Calculated properties

Compound, Symmetry, Theory, Remark, Result
rhombohedral Cr2NbC2, R-3m, SevenNet-l3i5 (machine-learned potential), -, "unit cell volume (hexagonal axes, Z = 3) 158.5 Å³; volume per atom 10.57 Å³"
cubic GaTi3B, Pm-3m, PET-OMat-S (machine-learned potential), -, unit cell volume 76.80 Å³; number of formula units Z 1; volume per atom 15.36 Å³
ThCr2Si2-type Ni2BaAs2, -, r²SCAN, -, unit cell volume (10 atoms) 200.7 Å³; volume per atom 20.07 Å³
tetragonal manganese, I4/mmm, PET-OMat-S (machine-learned potential), doubtful, cell volume V 22.35 Å³; number of atoms in the cell 2; volume per atom 11.18 Å³